[PET-OMat-S (machine-learned potential)] BaO3Sn (space group P63/mmc, #194): cell volume = 170.8 Å³, number of atoms in the cell = 10
[PBEsol] Sr4Mg3 (space group I4/mmm): cell volume (Z = 2) = 533.6 Å³
[r²SCAN] Er2Rh3Ge (space group R-3m): cell volume (hexagonal axes) = 310.7 Å³, number of formula units Z = 3
[r²SCAN] full-Heusler Fe2SiTi: cell volume (Z = 4) = 180.3 Å³
[LDA] ReS2Se2W (space group P-6m2, #187): cell volume (Z = 1) = 109.8 Å³, volume per atom = 18.30 Å³
[r²SCAN] Ir3Pt (space group Pm-3m, #221): cell volume (Z = 1) = 57.84 Å³
[r²SCAN] Ba2YRuO6 (space group Fm-3m): cell volume = 582.8 Å³, number of atoms in the cell = 40
[r²SCAN] Ba3Pd4SrTe4 (space group C2, #5): cell volume = 696.6 Å³, number of formula units Z = 2, volume per atom = 29.02 Å³
[r2SCAN+rVV10] Be3MgSSe3 (space group Pm, #6): cell volume = 147.4 Å³, number of atoms in the cell = 8
[r²SCAN] Pt4Re (space group I4/m, #87): cell volume (10 atoms) = 150.0 Å³
[r2SCAN+D3(BJ)] Cu2ZnI4 (space group I-42m): cell volume (Z = 2) = 425.3 Å³
[r2SCAN+rVV10] BeB2N2 (space group R-3m): cell volume (hexagonal axes) = 91.35 Å³, number of atoms in the cell = 15, volume per atom = 6.090 Å³
[r2SCAN+rVV10] AgCl8Ga2 (space group C2/m, #12): cell volume = 583.4 Å³, number of atoms in the cell = 22
[r2SCAN+D3(BJ)] C12H10Cl2ZnN2O4 (space group P-1): cell volume (31 atoms) = 318.9 Å³
[PBEsol] CoRuTaZn (space group F-43m, #216): cell volume (Z = 4) = 214.5 Å³
[r2SCAN+U] INaNiO6 (space group P312, #149): cell volume = 109.4 Å³, number of formula units Z = 1